Simulation summary

| Crystal | Symmetry | System | Theory | Remark | Result |
|---|---|---|---|---|---|
| VTiCN | P2/m, #10 | - | r2SCAN meta-GGA | - | formation energy per atom -1.21 eV/atom |
| C17H16N4S | P-1, #2 | - | r2SCAN+rVV10 shifted to the HSE06 gap | - | refractive index in the long-wavelength limit 1.95; ε_∞ 3.82; real refractive index (589 nm) 2.14; birefringence Δn at long wavelengths 0.655; birefringence (λ = 589 nm) 0.976; photon energy at which the direct absorption coefficient reaches 1 μm⁻¹ 2.54 eV |
| K2CaTa2O7 | I4/mmm | - | MACE-MPA-0 (machine-learned potential) | - | lowest Γ-point phonon frequency excluding acoustic modes (imaginary reported as negative) -96.32 cm⁻¹ |
| cesium silver antimony chloride double perovskite | - | p-type carriers | r2SCAN + SOC | - | 300 K Seebeck coefficient when doped to 1e+18 carriers per cubic centimeter 514 μV K⁻¹; 300 K Seebeck coefficient when doped to 1e+19 carriers per cubic centimeter 318 μV K⁻¹; 300 K Seebeck coefficient when doped to 1e+20 carriers per cubic centimeter 146 μV K⁻¹; 300 K Seebeck coefficient when doped to 1e+21 carriers per cubic centimeter 31 μV K⁻¹ |
| Hf3Fe5P4 | Pm | - | HSE06 hybrid DFT | - | computed band gap 0.00 eV |
| Cs2Sn2O3 | Pnma, #62 | at 300 K | r2SCAN+rVV10 | - | lattice heat conductivity 1.1 W/m-K; lattice thermal conductivity without isotope scattering 1.1 W/m-K; lattice thermal conductivity κ_L for 100 nm grains 0.90 W/m-K; phonon thermal diffusivity 0.80 mm²/s; heat capacity at constant volume (C_v) 1.39 MJ/(m³ K); heat-capacity-weighted mean anharmonic linewidth relative to frequency (%) 4.0 |
| VCrP4 | Cm, #8 | - | r2SCAN meta-GGA | - | elastic stiffness constant C11 380 GPa; elastic stiffness constant C12 50.9 GPa; elastic stiffness constant C13 81.8 GPa; elastic stiffness constant C22 291 GPa; elastic stiffness constant C23 92.9 GPa; elastic stiffness constant C33 331 GPa |
| Nb14MoPt | P4/mmm, #123 | - | r2SCAN meta-GGA | metallic, and in good metals electrons carry most of the heat | ratio of bulk modulus to shear modulus 3.25; longitudinal speed of sound 5.35 km s⁻¹; shear wave velocity 2.50 km s⁻¹; v_m 2.81 km s⁻¹; θ_D 322 K; minimum phonon thermal conductivity 0.85 W/m-K |
| C16H14O6 | Pba2, #32 | - | r2SCAN+rVV10 | - | formation energy per atom -0.31 eV/atom |
| Sc3Sb2Se | Immm, #71 | -2.4% uniaxial strain along [100] | HSE06 hybrid DFT | - | lowest Γ-point phonon frequency excluding acoustic modes (imaginary reported as negative) 64.99 cm⁻¹ |
| Ba0.5Ca0.5ZrO3/PbZrO3 on PbZrO3(001) | - | - | a dielectric-dependent hybrid + SOC | - | E_v(first layer) - E_v(second layer) -1.21 eV; computed E_g(first layer) 5.55 eV; computed E_g(second layer) 3.49 eV |
| SrSnGeO5 | C2/c, #15 | negative charge carriers (e⁻) | r2SCAN + SOC | - | 300 K Seebeck coefficient when doped to 1e+18 carriers per cubic centimeter -359 μV K⁻¹; 300 K Seebeck coefficient when doped to 1e+19 carriers per cubic centimeter -173 μV K⁻¹; 300 K Seebeck coefficient when doped to 1e+20 carriers per cubic centimeter -50 μV K⁻¹ |
| PtS2/MoTe2 van der Waals heterostructure | - | - | HSE06 with r2SCAN's spin-orbit shift | - | computed E_g(bottom layer) 1.37 eV; computed E_g(top layer) 2.62 eV |
| InAsS3 | Cmc21 | interstitial S, in the growth that favours it most | r2SCAN+rVV10 with HSE06 band edges | - | defect formation energy of the -2 charge state for E_F at the valence band edge 3.92 eV |
| Ca2PtZn5 | Cmcm, #63 | - | r2SCAN meta-GGA | - | unscreened Drude ħω_p 4.28 eV; minimum principal-axis bare plasma energy ħω_p,min 3.85 eV; lowest plasmon energy ħω_pl 10.72 eV; localized surface plasmon resonance quality factor −ε_1/ε_2 at 633 nm 0.88; solar absorptivity of the opaque material 27 %; light transmittance τ_v of a 10 nm layer 28 % |
| TiNb4C4 | I4/m, #87 | - | r2SCAN+SOC | - | formation energy per atom -0.79 eV/atom |
| Sr2MnUO6 | P21/c | - | r2SCAN+U | - | b-axis hole effective mass 2.0 m₀; hole eff. mass (3° from bc-plane normal) 4.6 m₀; hole effective mass at 3 degrees from the crystallographic c direction 8.8 m₀ |
| CdMn5Cl12 | C2/m, #12 | - | r2SCAN+U+rVV10 | - | magnetization 0.14 T |
| La4Ga3Ge | Pmm2 | - | G₀W₀@r2SCAN | - | hot-electron lifetime at 2 eV (G0W0) 9.2 fs; G₀W₀ IMFP for 2 eV electrons 0.9 nm; G₀W₀ IMFP for 5 eV electrons 0.3 nm; G0W0 hole lifetime at 2 eV 2.7 fs; inelastic scattering length of holes at 2 eV in the G0W0 approximation 0.81 nm |
| Bi5Nb3O15 | Pnc2, #30 | - | r2SCAN+rVV10 and r2SCAN | - | average electronic dielectric constant 5.60 |
| Sc6Al2N (100) | Fm-3m, #225 | Sc4N-terminated, with Sc2Al2 beneath | r2SCAN meta-GGA | - | WF 3.51 eV |
| YAg2InO4 | P-3m1, #164 | - | r2SCAN meta-GGA | without LO-TO splitting | highest-frequency Γ mode without LO–TO splitting 651 cm⁻¹ |
| NbBrCl | P3m1 | - | HSE06+D3(BJ) | doubtful: the cells may be in different spin or electronic states, so their differences needn't come from the stated change | computed band gap 0.00 eV |
| Rb2AgBr3 | Pnma | - | r2SCAN+rVV10 | - | u_rms(Br) along a at 298 K 0.168 angstrom; u_rms(Br) along b at 298 K 0.165 angstrom; square root of the c-axis mean-square displacement (MSD) of Br at 298 K 0.168 angstrom |